Computed values

compound; space group; case; expt.; theory; remark; result
ordered Sc0.25Al0.75N; No. 215; -; -; RPA@r²SCAN; -; energy difference ΔE with respect to the Amm2 ordered configuration -4.926 meV atom⁻¹
Ti2Ni2Cu3; C2/m; -; -; DFT (r2SCAN); -; DOS at the Fermi level 0.44 per eV per atom
YAuIn3; No. 107; -; -; DFT (r2SCAN); -; "spectral reflectance R(λ) at 450 nm 63 %; spectral reflectance R(λ) at 550 nm 61 %; spectral reflectance R(λ) at 633 nm 62 %; spectral reflectance R(λ) at 650 nm 63 %"
Sn5(BF4)F9; No. 14; -; -; r²SCAN+SOC; -; electronic band gap at the r2SCAN+SOC level 4.23 eV
LaY2Al2; P4/mbm; -; -; DFT (r2SCAN); metallic, and in good metals electrons carry most of the heat; "K/G 1.56; v_l 4.68 km/s; S-wave velocity V_S 2.75 km/s; mean sound velocity v_m 3.05 km/s; Debye temperature θ_D 302 K; minimum phonon thermal conductivity 0.63 W/m·K"
MnF5; No. 62; -; -; r²SCAN+U+rVV10; -; "T_C 38 K; mean-field ordering temperature 52 K; paramagnetic Curie–Weiss temperature 52 K; width of the magnon spectrum 26 meV; stiffness constant D in the magnon dispersion E = Dq² 42 meV Å²; exchange stiffness 0.44 pJ/m"
DyReB4; No. 55; -; -; DFT (r2SCAN); -; "average Dy Bader charge 1.68 e; average Re Bader charge 0.35 e; average B Bader charge -0.51 e"
SrInBr2Cl; P21/m; -; -; r²SCAN+rVV10 shifted to the HSE06 gap; -; "RI at 589 nm (17° from the c axis) 2.03; n_b(589 nm) 2.04; index of refraction at 14° to the a-axis for a wavelength of 589 nm 2.07"
AlCu; No. 65; -; AlCu (body-centered orthorhombic): band gap = 0 eV (metallic, no gap); HISS; -; theoretical band gap E_g 0.00 eV
CaLaY; No. 129; -; -; DFT (r2SCAN); -; max. atomic-sphere spin moment m_s 0.09 μ_B
Fe15Co; No. 221; -; -; DFT (r2SCAN); -; magnetic moment per atom 2.57 μ_B/atom
La2AgCuO2Se2; No. 115; -; -; DFT (r2SCAN); -; m_e* 0.33 m0
C6H16F4N2Si; No. 4; -; -; r²SCAN+rVV10; -; "m_e* at 5° from [101] 1.1 m0; m_e* at 7° from [10−1] 1.4 m0; electron mass parallel to the b-axis 2.0 m0"
Sr3VPO8; No. 160; at a pressure of 2.5 GPa; -; HSE06+BSE; -; "E_B of the lowest-lying direct exciton 2.036 eV; lowest bright exciton energy 4.203 eV; real part of the complex refractive index at 589 nm with excitonic effects 1.892"
Rb2MnI2Br4; No. 139; -; -; r²SCAN+U+rVV10; -; "Mn magnetic moment 3.87 μ_B; I magnetic moment -0.19 μ_B; Br magnetic moment -0.10 μ_B"
CoCuSb; P4/nmm; -; -; DFT (r2SCAN); -; "imaginary part of the interband dielectric function at 0.5 eV 33; imaginary part of the interband dielectric function at 0.75 eV 29; imaginary part of the interband dielectric function at 1 eV 31; imaginary part of the interband dielectric function at 1.25 eV 19; imaginary part of the interband dielectric function at 1.5 eV 18; imaginary part of the interband dielectric function at 2 eV 15"